Computed values

F$_6$SiTi (R-3, no. 148) by r2SCAN+U -> conventional cell volume (hexagonal axes, Z = 3) 289.4 Å³, volume per atom 12.06 Å³
Y$_2$Au$_5$P$_2$ (yttrium gold phosphide) (P4/mmm, no. 123) by DFT (r2SCAN) -> conventional cell volume 173.2 Å³, number of formula units Z 1
ordered Cd$_{0.5}$Hg$_{0.5}$Se (P-4m2, no. 115) by PET-OMat-S (machine-learned potential) -> conventional cell volume (8 atoms) 242.9 Å³
Hf$_2$Mo$_2$C$_3$ (hafnium molybdenum carbide) (C2/m, no. 12) by PET-OMat-S (machine-learned potential) -> conventional cell volume (14 atoms) 180.1 Å³, volume per atom 12.86 Å³
β-Ge3N4 (P63/m) by DFT (r2SCAN) -> conventional cell volume 172.6 Å³, number of atoms in the cell 14
intermetallic NiCu$_4$Be$_7$ (R-3m, no. 166) by DFT (r2SCAN) -> conventional cell volume (hexagonal axes, Z = 3) 329.4 Å³, volume per atom 9.150 Å³
CdGe$_2$MgP$_4$ (I-4, no. 82) by PET-OMat-S+D3(BJ) (machine-learned potential) -> conventional cell volume 351.4 Å³, number of formula units Z 2
Lu$_2$N$_2$S$_3$Sc$_2$ (C2/m, no. 12) by hybrid DFT (HSE06) -> conventional cell volume (18 atoms) 336.4 Å³
intermetallic V$_2$Ni (I4/mmm, no. 139) by DFT (r2SCAN) -> conventional cell volume (6 atoms) 74.38 Å³
CaYS2 (P4/mmm) by DFT (r2SCAN) -> conventional cell volume (Z = 1) 87.13 Å³
intermetallic ZrGa (Cmcm, no. 63) by hybrid DFT (HSE06) -> conventional cell volume (Z = 4) 153.7 Å³, volume per atom 19.22 Å³
monoclinic AlGaO$_3$ by SevenNet-l3i5+D3(BJ) (machine-learned potential) -> conventional cell volume (Z = 4) 204.1 Å³
LuRh$_3$IrB$_4$ (lutetium rhodium iridium boride) (P2$_1$/m, no. 11) by DFT (r2SCAN) -> conventional cell volume (Z = 2) 207.7 Å³, volume per atom 11.54 Å³
sodium cyanate (NaOCN) (Pnma, no. 62) by DFT (PBE) -> conventional cell volume 233.4 Å³, number of formula units Z 4
MgCd$_3$S$_4$ (magnesium cadmium sulfide) (P-4m2, no. 115) by DFT (PBEsol) -> conventional cell volume 192.5 Å³, number of formula units Z 1, volume per atom 24.06 Å³
Co$_2$B$_3$ (cobalt boride) (P6$_3$/mmc, no. 194) by DFT (PBEsol) -> conventional cell volume (Z = 2) 78.54 Å³, volume per atom 7.854 Å³